Simulation summary

- TlBr(110) (Pm-3m)/TiPtSn(110) (F-43m): r2SCAN+rVV10 work of interfacial separation 1.09 J/m², d$_{min}$ (film–substrate) 2.49 angstrom, interface dipole barrier -0.459 eV
- orthorhombic TaRuRhIr [Pmmm]: DFT (r2SCAN) K$_0$ 313 GPa
- rhombohedral Ca$_2$CuO$_2$I [R-3m]: DFT (r2SCAN) hull distance 65 meV per atom, cohesive energy per atom 4.65 eV per atom, crystallographic density D$_x$ 4.07 g/cm³, spin-orbit-corrected formation energy per atom -2.147 eV per atom
- orthorhombic Ca$_2$Zn$_3$Ge [Fmmm]: DFT (r2SCAN) real relative permittivity (n² − k²) at 633 nm -4.4, ε$_2$ at 633 nm 20
- monoclinic La$_2$MgPt$_2$Zn$_3$ [Cm]: DFT (r2SCAN) plasma frequency 3.39 eV, Fermi velocity v$_F$ (rms) 4.60 ×10⁵ m/s, ρλ 21.1 ×10⁻¹⁶ Ω m², minimum unscreened plasma frequency 2.44 eV, maximum Drude plasma frequency 4.35 eV, ρλ along the most favorable axis 13.8 ×10⁻¹⁶ Ω m²
- hexagonal LaY$_6$Sc$_2$ [P-62m]: DFT (r2SCAN) lanthanum 5d density of states at the Fermi energy per eV per lanthanum atom 1.02, lanthanum 4f density of states at the Fermi energy per eV per lanthanum atom 0.11, yttrium 4d density of states at the Fermi energy per eV per yttrium atom 1.03, scandium 3d density of states at the Fermi energy per eV per scandium atom 1.31
- WGe$_2$/AlGaN$_2$(000-1): DFT (r2SCAN) interfacial energy 2.22 J/m²
- P21/c MoO2(10-1) on Pm-3m MgPd(110): r2SCAN+rVV10 work of interfacial separation 1.44 J/m², d$_{min}$ (film–substrate) 1.94 angstrom, ΔΦ (MoO$_2$ relative to MgPd) 0.532 eV
- tetragonal barium copper sulfide fluoride [P4/nmm], Pm replacing Cu: r2SCAN with HSE06 band edges (remark: further charges may be stable) zero-phonon line for hole capture in charge state +1 1.67 eV, d$_{FC}$ (hole capture, initial charge state +1) 0.40 eV, average phonon energy for hole capture in charge state +1 28 meV, Huang–Rhys factor (lower bound) for hole capture in the +1 charge state 14.3, classical activation energy for non-radiative capture of a hole by the defect with charge +1 1.01 eV, peak photon energy emitted if hole capture by the +1 charge state is radiative 1.27 eV
- Li4Ba2SrCaP4 [C2/m], +1.5% uniaxial strain along [100]: DFT (PBEsol) harmonic average of the effective mass of holes over crystal directions 0.223 m_0, strain energy per atom 0.818 meV per atom, uniaxial stress (+ tensile, − compressive) 0.826 GPa
- orthorhombic Y$_4$CoPd$_3$ [Pmm2]: DFT (r2SCAN) number of 4d electrons per yttrium atom in filled states 2.0, Y 4d-band center vs. E$_F$ (occupied states) -2.03 eV, number of 4d electrons per palladium atom in filled states 9.3, Pd 4d-band center vs. E$_F$ (occupied states) -3.44 eV, number of 3d electrons per cobalt atom in filled states 7.9, Co 3d-band center vs. E$_F$ (occupied states) -1.58 eV
- Ti$_3$Al$_{0.25}$Ga$_{0.75}$ [P6$_3$/mmc], random mixed crystal: DFT (r2SCAN) average nearest-neighbor distance d(Ti–Al) 2.84 angstrom, average nearest-neighbor distance d(Ti–Ga) 2.83 angstrom
- trigonal NaLiSnF$_6$ [P-31c]: r2SCAN shifted to the HSE06 gap n(E ⊥ c) at 589 nm 1.41, n (E ∥ c, λ = 589 nm) 1.39
- PtO$_2$(100) (Pnnm)/RuSi(100) (P2$_1$3): r2SCAN+rVV10 work of interfacial separation 3.07 J/m², d$_{min}$ (film–substrate) 1.70 angstrom, interface dipole barrier 2.22 eV
- wurtzite MnO [P63mc]: r2SCAN+U K$_0$ 118 GPa [measured: MnO (Fm-3m): bulk modulus 149 GPa (300 K, adiabatic)]
- rhombohedral CoPdSi$_4$ [R-3m], in the RuPdSi$_4$ lattice: SCAN+rVV10 calculated E$_g$ 0.0 eV